First-principles data

[r²SCAN+rVV10] TiS2 in No. 160: unit cell volume (hexagonal axes) = 174.6 Å³, number of atoms in the cell = 9
[r²SCAN+rVV10] TlCuHfS3 in No. 63: cell volume V (24 atoms) = 501.6 Å³, volume per atom = 20.90 Å³
[r2SCAN meta-GGA] BaCaN4 in No. 5: cell volume (12 atoms) = 186.5 Å³
[DFT (PBEsol)] Pd5CoCu4Bi2 in Cm: unit cell volume (24 atoms) = 360.5 Å³
[DFT (PBEsol)] W3RuN4 in No. 156: unit cell volume = 91.24 Å³, number of formula units Z = 1
[r²SCAN+rVV10] CuHgTe2 in I-42d: volume of the conventional unit cell (Z = 4) = 463.7 Å³
[SevenNet-0 (machine-learned potential)] Ti6Al2C in No. 225: volume of the unit cell (Z = 4) = 559.0 Å³
[DFT (PBE)] fcc Co: unit cell volume (4 atoms) = 43.57 Å³
[r2SCAN meta-GGA] SrTi2Pt2 in No. 139: cell volume V (Z = 2) = 209.3 Å³, volume per atom = 20.93 Å³
[DFT (PBE)] Cd2Hg2SSeTe2 in No. 25: conventional cell volume = 259.3 Å³, number of formula units Z = 1, volume per atom = 32.41 Å³
[AM05] Pt2Ni4Al3Ge3 in No. 139: unit-cell volume = 309.3 Å³, number of formula units Z = 2, volume per atom = 12.89 Å³
[HSE06 hybrid DFT] HfMn2As2 in No. 139: cell volume = 145.1 Å³, number of formula units Z = 2
[r2SCAN meta-GGA] V6Mo5Ge in No. 71: unit cell volume = 341.3 Å³, number of formula units Z = 2, volume per atom = 14.22 Å³
[HSEsol] TaInS2 in No. 187: volume of the conventional unit cell (4 atoms) = 79.56 Å³
[PBE+D3(BJ)] AlB5N6 in No. 155: unit cell volume (hexagonal axes) = 342.3 Å³, number of atoms in the cell = 36
[DFT (PBE)] tetragonal HfO2: volume of the unit cell (6 atoms) = 67.97 Å³
[PET-OMat-S (machine-learned potential)] Na3TaS4 in No. 217: cell volume = 375.9 Å³, number of atoms in the cell = 16
[MACE-MPA-0 (machine-learned potential)] AlZrCSi in No. 123: unit cell volume = 63.04 Å³, number of formula units Z = 1, volume per atom = 15.76 Å³
[DFT-LDA] Be2SeS in No. 115: cell volume V (4 atoms) = 60.49 Å³
[r2SCAN meta-GGA] TaCuAl in No. 38: cell volume V = 344.4 Å³, number of atoms in the cell = 24
[DFT (PBEsol)] BaInSnH in No. 156: unit cell volume = 102.0 Å³, number of formula units Z = 1
[r2SCAN meta-GGA] C15 YNi2: cell volume = 361.2 Å³, number of atoms in the cell = 24
[DFT (PBEsol)] CdZn2S3 in No. 156: volume of the conventional unit cell (Z = 1) = 126.0 Å³, volume per atom = 20.99 Å³
[PET-OMat-S (machine-learned potential)] SrCa2Zn in P4/mmm: conventional cell volume = 144.2 Å³, number of formula units Z = 1